First-principles data

Calculations on ordered ZnSe0.8Te0.2 [I-4m2] (+1% biaxial strain in the (100) plane) with r²SCAN+D4 yield an E_strain of 1.762 meV atom⁻¹ and a mean in-plane stress (negative in compression) of 1.186 GPa. With PET-MAD-S 1.6 (machine-learned potential), we obtain for Sr2PtPd3 [R-3m] (+1.6% biaxial strain in the (10-10) plane, other dimensions held) an E_strain of 6.414 meV atom⁻¹ and a mean in-plane stress (negative in compression) of 3.108 GPa. Calculations on Cd4SeTeS2 [Amm2] (-1.6% biaxial strain in the (100) plane) with DFT (PBEsol) yield an E_strain of 3.800 meV atom⁻¹ and a mean in-plane stress (negative in compression) of -1.283 GPa. With DFT-LDA, we obtain for CdZn3Hg2S5Se [Cm] (+1.2% biaxial strain in the (001) plane) an E_strain of 2.330 meV atom⁻¹ and a mean in-plane stress (negative in compression) of 1.421 GPa. With DFT-LDA, we obtain for NbAs [I4_1md] (+2% biaxial strain in the (110) plane) an E_strain of 16.45 meV atom⁻¹ and a mean in-plane stress (negative in compression) of 7.571 GPa. Calculations on Al7PAs6 [R3m] (+1% biaxial strain in the (0001) plane) with PET-MAD-S 1.6 (machine-learned potential) yield an E_strain of 2.335 meV atom⁻¹ and a mean in-plane stress (negative in compression) of 1.582 GPa. Calculations on Zn3TeS2 [I212121] (+1% biaxial strain in the (001) plane) with DFT-LDA yield an E_strain of 1.457 meV atom⁻¹ and a mean in-plane stress (negative in compression) of 1.184 GPa. With DFT (r2SCAN), we obtain for kyanite (Al2SiO5) [P-1] (-2.4% uniaxial strain along [100]) (remark: doubtful) an E_strain of 6.345 meV atom⁻¹. Calculations on Ni3Pt4Cu [P4/mmm] (+2% uniaxial strain along [001]) with hybrid DFT (HSE06) (remark: doubtful) yield an E_strain of 2.566 meV atom⁻¹ and an axial stress under uniaxial loading (tensile positive) of 2.756 GPa. Calculations on TiNiSi-type TiPtGe (-2.25% biaxial strain in the (001) plane) with DFT (r2SCAN) yield an E_strain of 15.53 meV atom⁻¹ and a mean in-plane stress (negative in compression) of -7.033 GPa. With HSE06+D3(BJ), we obtain for InAlSe2Te [Cm] (+1.6% biaxial strain in the (001) plane) an E_strain of 4.831 meV atom⁻¹ and a mean in-plane stress (negative in compression) of 1.951 GPa. Calculations on Cr2Ir [Cmcm] (+1.12% shear strain between [100] and [010]) with PET-OMat-S (machine-learned potential) yield an E_strain of 0.595 meV atom⁻¹ and a shear stress of 1.353 GPa. With BLYP, we obtain for Ca2In3GaTe8 [Pm] (+3.6% biaxial strain in the (010) plane, other dimensions held) an E_strain of 11.34 meV atom⁻¹ and a mean in-plane stress (negative in compression) of 1.205 GPa. With rigid-ion Morse (force field), we obtain for ordered Sn0.75Ge0.25O2 [Immm] (-1.6% biaxial strain in the (001) plane) an E_strain of 10.70 meV atom⁻¹ and a mean in-plane stress (negative in compression) of -9.800 GPa. With rev-vdW-DF2, we obtain for Rb2KTlI4 [P2/m] (-2.4% uniaxial strain along [100]) an E_strain of 0.778 meV atom⁻¹ and an axial stress under uniaxial loading (tensile positive) of -0.214 GPa. With PET-OMat-S (machine-learned potential), we obtain for AlBNP [Pmc2_1] (+1% biaxial strain in the (001) plane) an E_strain of 2.350 meV atom⁻¹ and a mean in-plane stress (negative in compression) of 3.144 GPa. Calculations on Pt2SeS [Fmmm] (-0.75% uniaxial strain along [100]) with DFT (PBEsol) yield an E_strain of 0.447 meV atom⁻¹ and an axial stress under uniaxial loading (tensile positive) of -0.964 GPa. Calculations on rutile SnO2 (+3% shear strain between [001] and [110]) with DFT (PBEsol) yield an E_strain of 3.073 meV atom⁻¹ and a shear stress of 2.692 GPa. Calculations on SnC9Si2 [P-4m2] (+2.4% uniaxial strain along [110]) with PET-MAD-S 1.6 (machine-learned potential) yield an E_strain of 5.908 meV atom⁻¹ and an axial stress under uniaxial loading (tensile positive) of 9.505 GPa. With DFT-LDA, we obtain for GeSi10C [P3m1] (-3% biaxial strain in the (0001) plane) an E_strain of 23.57 meV atom⁻¹ and a mean in-plane stress (negative in compression) of -7.213 GPa. With MACE-MPA-0 (machine-learned potential), we obtain for 2H-BaNiO3 [P63/mmc] (+1% biaxial strain in the (0001) plane) an E_strain of 1.911 meV atom⁻¹ and a mean in-plane stress (negative in compression) of 2.232 GPa. Calculations on stannite-type Cu2CdSiTe4 (+2.4% biaxial strain in the (110) plane, other dimensions held) with DFT (PBEsol) yield an E_strain of 11.73 meV atom⁻¹ and a mean in-plane stress (negative in compression) of 2.779 GPa. With DFT (PBEsol), we obtain for SnGeSSe [R3m] (+4.5% biaxial strain in the (0001) plane, other dimensions held) (remark: doubtful: it relaxed to a cell whose proportions differ from the given one's by over 8%) an E_strain of 33.41 meV atom⁻¹ and a mean in-plane stress (negative in compression) of 4.887 GPa. With SevenNet-l3i5+D3(BJ) (machine-learned potential), we obtain for HfS2 [R-3m] (+1% uniaxial strain along [0001]) an E_strain of 0.329 meV atom⁻¹ and an axial stress under uniaxial loading (tensile positive) of 0.470 GPa. Calculations on MgHg3S2Se2 [R3m] (+1% biaxial strain in the (0001) plane) with MACE-MPA-0 (machine-learned potential) yield an E_strain of 1.409 meV atom⁻¹ and a mean in-plane stress (negative in compression) of 0.800 GPa. Calculations on chalcopyrite CdSiAs2 (+3% shear strain between [110] and [001]) with SCAN+rVV10 yield an E_strain of 2.736 meV atom⁻¹ and a shear stress of 1.435 GPa. With DFT (r2SCAN), we obtain for In2Ga2AsP2Sb [P2] (+1% biaxial strain in the (100) plane) an E_strain of 1.560 meV atom⁻¹ and a mean in-plane stress (negative in compression) of 0.963 GPa. With DFT (PBEsol), we obtain for ordered PtSe0.125S0.875 [P1] (+0.8% uniaxial strain along [010]) an E_strain of 0.406 meV atom⁻¹ and an axial stress under uniaxial loading (tensile positive) of 0.983 GPa. With PET-OMat-S (machine-learned potential), we obtain for Cs2Lu2Bi2S [I4/mmm] (+0.8% uniaxial strain along [100]) an E_strain of 0.583 meV atom⁻¹ and an axial stress under uniaxial loading (tensile positive) of 0.590 GPa. With TM, we obtain for ordered Sc0.5Ga0.5N [R-3m] (+1% uniaxial strain along [0001]) an E_strain of 1.175 meV atom⁻¹ and an axial stress under uniaxial loading (tensile positive) of 3.986 GPa. With Tersoff (force field), we obtain for ordered Ge0.25Si0.75 [P2/m] (-0.5% biaxial strain in the (010) plane) an E_strain of 0.614 meV atom⁻¹ and a mean in-plane stress (negative in compression) of -0.960 GPa. Calculations on RbAg2RhF6 [R-3] (-0.8% biaxial strain in the (11-20) plane) with SevenNet-l3i5 (machine-learned potential) yield an E_strain of 0.245 meV atom⁻¹ and a mean in-plane stress (negative in compression) of -0.303 GPa.